Simulation summary

Crystal & Symmetry & System & Theory & Result & measured \\
\hline
Bi1 Nb1 O4 & C2/c & - & r2SCAN+rVV10 & volumetric mass density 7.77 g/cc; energy above the convex hull of competing phases 10 meV/atom; E$_{coh}$ 5.80 eV per atom & Bi1 Nb1 O4 (phase not stated): density 7.297 g/cm³ (from XRD lattice parameters) \\
Lu1 Rb1 Se2 & R$\bar{3}$m & - & r2SCAN+rVV10 & volumetric mass density 6.01 g/cc; energy above the convex hull of competing phases -187 meV/atom; E$_{coh}$ 4.68 eV per atom & - \\
Al2 As2 La1 & P$\bar{3}$m1 & - & r²SCAN & volumetric mass density 5.019 g/cc; average nearest-neighbor distance 2.630 angstrom; length of lattice vector a 4.444 angstrom; cell parameter along the c axis 6.629 angstrom; avg. NN distance at the As site (4 neighbors) 2.564 angstrom & - \\
B2 Ho2 Ir5 & R$\bar{3}$m & - & PBE & volumetric mass density 16.06 g/cc; energy above the convex hull of competing phases -20 meV/atom; DOS at the Fermi level 0.38 per eV per atom & - \\
Nb1 Pb1 S2 & P6$_{3}$/mmc & - & r2SCAN+rVV10 & volumetric mass density 6.97 g/cc; energy above the convex hull of competing phases -32 meV/atom; E$_{coh}$ 5.07 eV per atom; DOS at the Fermi level 0.27 per eV per atom & - \\
tetragonal CsAuI$_{3}$ perovskite & - & - & r2SCAN+rVV10 & volumetric mass density 5.83 g/cc; energy above the convex hull of competing phases -48 meV/atom; E$_{coh}$ 2.61 eV per atom & - \\
F6 Fe1 Pd1 Rb1 & Pmmm & - & r2SCAN+U & volumetric mass density 4.29 g/cc; energy above the convex hull of competing phases 35 meV/atom & - \\
Br3 O1 P1 & Pnma & - & r2SCAN+D4 & volumetric mass density 3.39 g/cc; energy above the convex hull of competing phases 1 meV/atom & Br3 O1 P1 (phase not stated): density 3.428 g/cm³ (90 K) \\
Cl7 Cs1 Mn1 W1 & P4$_{2}$/mmc & - & r2SCAN+rVV10 & volumetric mass density 3.97 g/cc; E$_{coh}$ 3.72 eV per atom & - \\
Cr1 Cs1 F3 & P4/mmm & - & r2SCAN+U & volumetric mass density 4.99 g/cc; energy above the convex hull of competing phases 99 meV/atom & - \\
K2BaMgBi2 & Pmc21 & - & r2SCAN+rVV10 & volumetric mass density 4.90 g/cc; energy above the convex hull of competing phases 11 meV/atom; E$_{coh}$ 2.60 eV per atom & - \\
grumiplucite (Bi2HgS4) & C2/m & - & r2SCAN+rVV10 & volumetric mass density 6.99 g/cc; energy above the convex hull of competing phases -11 meV/atom; E$_{coh}$ 3.00 eV per atom & density 7.02 g/cm³ (grumiplucite, calculated from X-ray cell) \\
La2 Ta17 & I4/mmm & - & r²SCAN & volumetric mass density 14.82 g/cc; E$_{coh}$ 7.45 eV per atom; DOS at the Fermi level 1.38 per eV per atom & - \\
Ga(OH)3·H2O & Pc & no spin & r2SCAN+U+rVV10 & volumetric mass density 3.46 g/cc & - \\
Hg$_{2}$Ta$_{2}$O$_{7}$ pyrochlore & - & - & r²SCAN & volumetric mass density 10.09 g/cc; energy above the convex hull of competing phases -23 meV/atom; E$_{coh}$ 5.49 eV per atom & - \\
Bi1 Ni3 S2 Sn1 & R$\bar{3}$m & - & r²SCAN & volumetric mass density 7.88 g/cc; E$_{coh}$ 3.95 eV per atom; DOS at the Fermi level 0.27 per eV per atom & - \\
Ac1 Se2 Tl1 & P6$_{3}$/mmc & - & r²SCAN & volumetric mass density 7.05 g/cc; energy above the convex hull of competing phases 12 meV/atom; E$_{coh}$ 4.32 eV per atom & - \\
Cr1 Np1 O6 Sr2 & I4/m & - & r2SCAN+U & volumetric mass density 6.94 g/cc & - \\
F8 Ga2 Mn1 & P$\bar{1}$ & - & r2SCAN+rVV10 & volumetric mass density 4.22 g/cc; energy above the convex hull of competing phases 50 meV/atom; E$_{coh}$ 4.40 eV per atom & - \\
Cd1 F3 Na1 & P$\bar{3}$1c & - & r²SCAN & volumetric mass density 4.31 g/cc; E$_{coh}$ 3.59 eV per atom & - \\
C1 N1 Ti2 & R$\bar{3}$m & - & PBEsol & volumetric mass density 5.27 g/cc; DOS at the Fermi level 0.33 per eV per atom & - \\
H2 Mg2 O1 & P$\bar{3}$m1 & - & r2SCAN+rVV10 & volumetric mass density 2.23 g/cc; energy above the convex hull of competing phases 58 meV/atom; E$_{coh}$ 3.55 eV per atom & - \\
Fe2 Na1 Nb1 O6 & R3 & - & r2SCAN+U & volumetric mass density 4.87 g/cc; energy above the convex hull of competing phases 60 meV/atom & - \\
Ir1 Rh2 Ta1 & P4/mmm & - & r²SCAN & volumetric mass density 16.52 g/cc; energy above the convex hull of competing phases -2 meV/atom; E$_{coh}$ 7.18 eV per atom; DOS at the Fermi level 0.39 per eV per atom & - \\
Fe1 I6 Li1 Ru1 & P312 & - & r²SCAN & volumetric mass density 5.15 g/cc; E$_{coh}$ 2.71 eV per atom & - \\
PtTcF6 & C2/m & - & r²SCAN & volumetric mass density 5.73 g/cc; energy above the convex hull of competing phases 67 meV/atom; E$_{coh}$ 4.02 eV per atom & - \\
Al1 N3 Si1 Sr1 & Cc & - & r²SCAN & volumetric mass density 4.18 g/cc; energy above the convex hull of competing phases 5 meV/atom; E$_{coh}$ 5.54 eV per atom & Al1 N3 Si1 Sr1 (orthorhombic, Cmc21): density 4.145 g/cm³ (calculated from X-ray cell) \\
B6 Cs2 O12 Th1 & R$\bar{3}$ & - & r2SCAN+rVV10 & volumetric mass density 4.16 g/cc; energy above the convex hull of competing phases 36 meV/atom; E$_{coh}$ 6.63 eV per atom & - \\
Fe1 Pt3 V2 & Cmmm & - & r²SCAN & volumetric mass density 14.45 g/cc; E$_{coh}$ 5.74 eV per atom; DOS at the Fermi level 0.589 per eV per atom & - \\
Cd1 Hg4 S5 & C2 & - & r²SCAN & volumetric mass density 7.17 g/cc; energy above the convex hull of competing phases 25 meV/atom; E$_{coh}$ 2.10 eV per atom & - \\
Ag1 Ba2 Nb1 O6 & Fm$\bar{3}$m & - & r²SCAN & volumetric mass density 6.68 g/cc; energy above the convex hull of competing phases 62 meV/atom; E$_{coh}$ 5.43 eV per atom & - \\
N1 Se1 Ta1 & Pmmn & - & r²SCAN & volumetric mass density 7.81 g/cc; energy above the convex hull of competing phases -13 meV/atom; E$_{coh}$ 6.15 eV per atom & - \\